DFT results

metallic silver (I$\bar{4}$3d); DFT (r2SCAN); conventional cell volume: 280.2 Å³; number of atoms in the cell: 16; volume per atom: 17.51 Å³